Computed values

monoclinic Ba2GeO4 in P21/c, #14 by r2SCAN => bulk modulus 70 GPa
hexagonal K2UF6 in P-62m, #189 by r²SCAN+rVV10 => bulk modulus 57 GPa
tetragonal Ti2PtIn in P4/mmm, #123 by r2SCAN => plasma frequency 4.42 eV, rms Fermi velocity 4.78 ×10⁵ m/s, resistivity times mean free path 12.4 ×10⁻¹⁶ Ω m², lowest plasma frequency 3.41 eV, highest plasma frequency 4.85 eV, resistivity times mean free path along best axis 10.4 ×10⁻¹⁶ Ω m²
SnO2 in C2/m by HSE06 => theoretical band gap 2.92 eV; vs lab value: SnO2 (P42/mnm): band gap = 3.6 eV (bulk)
tetragonal Ti4CrN4 in I4/m, #87, biaxially strained by +3.6% in the (001) plane by LDA => theoretical band gap 0.00 eV
orthorhombic Ba2PtAu in Amm2, #38, 6 GPa by HSE12s => lowest optical phonon at the zone centre (negative if imaginary) 57.25 cm⁻¹
V4CN3 in Pmm2 by HSE06 (remark: doubtful: it includes the strain energy of another functional's geometry) => formation energy -1.02 eV per atom
GaTi2VO8 in Cmce by an optimally tuned hybrid (PBE-based) => tuned share of exact exchange at short range 23.9 %, spread of the Wannier function that it's tuned on 1.02 Å²
monoclinic GdSbI6 in C2, #5 by r²SCAN+rVV10 => electrons per atom (filled shells, I 5p) 5.2, band centre from the valence band top (filled shells, I 5p) -1.64 eV
orthorhombic Sc2TaRu3(010) in Cmmm, #65, Sc termination above Ru by r2SCAN => tensile surface stress averaged over directions 0.8 N/m
filled skutterudite LaFe4Sb12 by revPBE+D3 => bulk modulus 102 GPa; vs lab value: bulk modulus = 89 GPa (skutterudite, 298 K, 99% dense)
trigonal Mn2Ga2S5 in P-3m1, #164 by r²SCAN+rVV10 => hole mass (in the ab plane) 0.69 m_e
tetragonal Mn3CoGa4 in P4/mmm, #123 by MACE-MPA-0 (machine-learned potential) => elastic constant C44 85.61 GPa, Poisson's ratio (Hill average) 0.291, longitudinal speed of sound in a polycrystal 5.098 km/s, transverse speed of sound in a polycrystal 2.767 km/s, elastic Debye temperature 387.4 K
CaGeP2 in I-42d by r²SCAN shifted to the HSE06 gap => theoretical onset above band gap 0.99 eV, onset of direct absorption at 10 per μm 2.80 eV, direct absorption at 589 nm 0.00 per μm, efficiency of an ideal solar cell 0.5 μm thick by direct absorption 7.5 %
monoclinic KLiPO3F·H2O in P21/c, #14, absolute temperature 300 K by r2SCAN => lattice thermal conductivity within one 100 nm grain (b) 1.2 W/(m K), lattice thermal conductivity within one 100 nm grain (c) 1.1 W/(m K)
orthorhombic MnTe2 in Cmce, #64, (001) in-plane biaxial strain of +1.6%, no out-of-plane cell relaxation by HSE06 => theoretical band gap 0.00 eV
NiPd6Ag2 in Fmmm by r2SCAN => mean Bader charge (Ni) 0.43 e, mean Bader charge (Pd) -0.10 e, mean Bader charge (Ag) 0.10 e
cubic NaCaPt4 in F-43m, #216 by G0W0@r²SCAN => lifetime of electrons at 2 eV by G0W0 7.2 fs, inelastic mean free path of electrons at 2 eV by G0W0 3.8 nm, inelastic mean free path of electrons at 5 eV by G0W0 0.7 nm, lifetime of holes at 2 eV by G0W0 5.3 fs, inelastic mean free path of holes at 2 eV by G0W0 1.8 nm
rhombohedral K4Ac3NpS8 in R-3m, #166 by r²SCAN+rVV10 => site moments (Np) 3.69 μB
triclinic Ca5Ge3O11(01-1) in P-1, #2 by r2SCAN => surface energy 0.80 J/m²
rhombohedral Cs2Ni3VF12 in R-3m, #166 by r²SCAN+U => site moments (V) 0.81 μB
CdAlAsSe in R3m, Fe on Al's site, in the growth that favours it most by r²SCAN+rVV10 with HSE06 band edges => formation energy with Fermi level at valence band top (charge +2) 1.75 eV, formation energy with Fermi level at valence band top (charge +1) 1.25 eV, formation energy with Fermi level at valence band top (charge 0) 1.16 eV, formation energy with Fermi level at valence band top (charge -1) 2.45 eV, formation energy with Fermi level at valence band top (charge -2) 4.99 eV
monoclinic Sn4PSe3 in P2/c, #13 by r²SCAN+rVV10 => states at the Fermi level 0.34 per eV per atom
diamond (C), (111) surface plane, 4.1-Å-thick slab passivated with hydrogen by SCAN => theoretical band gap 3.53 eV; vs lab value: bulk C (diamond, Fd-3m): band gap = 5.48 eV (0 K)
tetragonal Sr2LaO3 in I4/mmm, #139 by r²SCAN+rVV10 => bulk modulus 110 GPa
cubic Cr23C6 in Fm-3m, #225 by HSE06+D3 => formation energy 0.17 eV per atom; vs lab value: formation enthalpy = -87.2 kcal/mol (298 K)
orthorhombic Sr2ZnO3 in Pnma, #62, vanadium dopant on a Zn site by r²SCAN with HSE06 band edges => transition level above valence band (+3/+2) 1.77 eV, transition level below conduction band (+3/+2) 2.53 eV, transition level above valence band (+2/+1) 2.63 eV, transition level below conduction band (+2/+1) 1.66 eV, transition level above valence band (+1/0) 4.02 eV
tetragonal SrCuGa2Al(100) in I-4m2, #119, 10.5 Å thick film by HSE06 => theoretical band gap 0.00 eV
tetragonal Ir3V2O10 in P42/mnm, #136, double counting: following, bands: r2scan, kelvin: 600 by r²SCAN+DMFT at 600 K, paramagnetic => paramagnet's gap by DMFT 0.0 eV
monoclinic HgTl2PbBr4 in C2/m, #12 by PBEsol => hole mass (harmonic mean over directions) 0.461 m_e, shear modulus (Hill average) 7.23 GPa, Young's modulus (Hill average) 19.19 GPa, Poisson's ratio (Hill average) 0.327, longitudinal speed of sound in a polycrystal 1.965 km/s
stannite-type Cu2ZnSiTe4, uniaxial strain ∥ [110]: -1.5% by PBEsol => volume 26.0 Å³ per atom
trigonal Zr2CoCuSn2 in P3m1, #156 by PBEsol+DMFT at 600 K with a fixed double counting => magnetic ions' share of the states at the poorer edge of the gap by DMFT, taken as 0 if there is no gap or a wide band sets it 0.00 %